cubic germanium telluride (space group Fm-3m, cubic) / revTPSS / cell volume V (Z = 4): 209.6 Å³
SnGe3S8 (space group C2, monoclinic) / DFT (PBEsol) / cell volume V: 589.7 Å³ / number of atoms in the cell: 24
WSeS (tungsten sulfoselenide) (space group P-6m2, hexagonal) / PBE+D3(BJ) / cell volume V: 223.3 Å³ / number of formula units Z: 4 / volume per atom: 18.61 Å³
AgNi4Sn (space group F-43m, cubic) / r2SCAN meta-GGA / cell volume V (24 atoms): 314.5 Å³
cristobalite-type PNO (space group I2_12_12_1, orthorhombic) / DFT (PBEsol) / cell volume V: 151.3 Å³ / number of atoms in the cell: 12 / volume per atom: 12.61 Å³
GaSb (gallium antimonide) (space group P4_2/mnm, tetragonal) / r2SCAN meta-GGA / cell volume V: 243.8 Å³ / number of atoms in the cell: 8 / volume per atom: 30.48 Å³
SrMg2O3 (space group Cmcm, orthorhombic) / r2SCAN meta-GGA / cell volume V (Z = 4): 303.4 Å³ / volume per atom: 12.64 Å³
MgAu2HfO4 (space group P2/c) / r2SCAN meta-GGA / cell volume V: 216.5 Å³ / number of atoms in the cell: 16
SO2 (sulfur dioxide) (space group Aea2, orthorhombic) / HSE06+D3 / cell volume V: 217.4 Å³ / number of atoms in the cell: 12
Ag2Cu3PdSn2 (space group Pm, monoclinic) / DFT (PBE) / cell volume V: 132.1 Å³ / number of formula units Z: 1
YCu2Bi2Te2O4 (space group I4/mmm) / r2SCAN+D3(BJ) / cell volume V: 395.8 Å³ / number of atoms in the cell: 22
L12 MnPt3 (space group Pm-3m, cubic) / DFT-LDA / cell volume V (4 atoms): 56.59 Å³